Simulation summary

Compound, Space group, System, Theory, Calculated minimum direct energy gap [eV]
AgLi2IrH6, P-3m1, +1% biaxial strain in the (0001) plane, HSEsol, 3.719
CdZn₂S₂Se, R3m, -, mBJ, 2.144